Calculated properties

Pd7Se2 (P21/c, No. 14), temp. 300 K; r2SCAN; frequency at which the normalised accumulated lattice thermal conductivity for 100 nm crystallites reaches 50%: 42 cm^-1; frequency at which the normalised accumulated lattice thermal conductivity for 100 nm crystallites reaches 90%: 113 cm^-1
LiAg5Cl6 (C2/m); r2SCAN; silver 4d occupation number per atom: 9.9; band center ε_4d − E_VBM of occupied Ag states: -2.16 eV; chlorine 3p occupation number per atom: 5.6; band center ε_3p − E_VBM of occupied Cl states: -3.32 eV
Na2Cr2TiS6 (C2/m), at 600 K; r2SCAN; lattice thermal conductivity κL: 1.7 W/mK; κL (isotopically pure): 1.7 W/mK; lattice thermal conductivity of a polycrystal with 100 nm grains: 1.5 W/mK; thermal diffusivity due to phonons: 0.81 mm²/s; CV/V: 2.09 MJ/(m³ K); anharmonic phonon linewidth as a percentage of phonon frequency (weighted by heat capacity): 5.3
Sr2Rh3IrGa4 (P-4m2, No. 115); r2SCAN; rhodium 4d occupation number per atom: 8.5; centre of gravity of the occupied Rh 4d states with respect to the Fermi energy: -2.25 eV; iridium 5d occupation number per atom: 8.2; centre of gravity of the occupied Ir 5d states with respect to the Fermi energy: -2.33 eV; gallium 4s occupation number per atom: 1.3; centre of gravity of the occupied Ga 4s states with respect to the Fermi energy: -6.71 eV